1. SrGeOSe2 (P212121), holes: HSE06 + spin-orbit coupling maximum S²σ/τ at 300 K 3.4 ×10¹⁰ W/(m K² s), maximum S²σ/τ at 600 K 7.0 ×10¹⁰ W/(m K² s), maximum S²σ/τ at 900 K 11 ×10¹⁰ W/(m K² s)
2. SrSbSe2F (P4/nmm, No. 129), n-type conduction: r2SCAN + spin-orbit coupling (remark: The undoped crystal's own electrons and holes change the coefficient by 10 μV/K or more up to 10¹⁹ per cm³ at 300 K, up to 10²⁰ at 600 K and up to 10²⁰ at 900 K, and the second set's often at heavier doping and lower temperature too. Those values, of which some even have their sign reversed, hang on the gap, and on giving electrons and holes the same relaxation time. r2SCAN usually makes a gap too narrow. HSE06 gives these bands a gap of 0.06 eV) maximum S²σ/τ at 300 K 39 ×10¹⁰ W/(m K² s), maximum S²σ/τ at 600 K 130 ×10¹⁰ W/(m K² s), maximum S²σ/τ at 900 K 220 ×10¹⁰ W/(m K² s)
3. RbSn2Br5 (I4/mcm, No. 140), holes in the valence band: r2SCAN + spin-orbit coupling maximum S²σ/τ at 300 K 13 ×10¹⁰ W/(m K² s), maximum S²σ/τ at 600 K 21 ×10¹⁰ W/(m K² s), maximum S²σ/τ at 900 K 22 ×10¹⁰ W/(m K² s)
4. Pb6Se5 (C2/m), electrons: HSE06 + spin-orbit coupling maximum S²σ/τ at 300 K 9.8 ×10¹⁰ W/(m K² s), maximum S²σ/τ at 600 K 20 ×10¹⁰ W/(m K² s), maximum S²σ/τ at 900 K 18 ×10¹⁰ W/(m K² s)